Calculated properties

Task: estimate the r2SCAN meta-GGA result for Sn4Pt3PdLa2 (P-4m2).
Answer: free-carrier plasma energy without interband screening 4.28 eV, minimum Drude plasma frequency over polarization directions 2.87 eV, lowest plasmon excitation energy 12.49 eV, −Re(ε)/Im(ε) at a wavelength of 633 nm 0.13, solar-weighted absorptance of an optically thick sample 43 % and visible transmittance T_vis at a film thickness of 10 nm 35 %

Task: estimate the r2SCAN meta-GGA result for ZnRh4Sc2Y (R-3m).
Answer: free-carrier plasma energy without interband screening 4.46 eV, lowest plasmon excitation energy 11.84 eV, −Re(ε)/Im(ε) at a wavelength of 633 nm 0.21, solar-weighted absorptance of an optically thick sample 42 %, visible transmittance T_vis at a film thickness of 10 nm 36 % and width of the energy range where the principal components of Re ε differ in sign 0.00 eV

Task: estimate the r2SCAN meta-GGA result for CuRuLa4 (C2/c).
Answer: free-carrier plasma energy without interband screening 2.37 eV, minimum Drude plasma frequency over polarization directions 2.21 eV, lowest plasmon excitation energy 10.28 eV, −Re(ε)/Im(ε) at a wavelength of 633 nm 0.28, solar-weighted absorptance of an optically thick sample 37 % and visible transmittance T_vis at a film thickness of 10 nm 23 %

Q: What does r2SCAN meta-GGA give for Ni2Te3 (R-3c)?
A: The free-carrier plasma energy without interband screening is 4.10 eV, the minimum Drude plasma frequency over polarization directions is 3.91 eV, the lowest plasmon excitation energy is 18.25 eV, the −Re(ε)/Im(ε) at a wavelength of 633 nm is 0.57, the solar-weighted absorptance of an optically thick sample is 35 % and the visible transmittance T_vis at a film thickness of 10 nm is 26 %.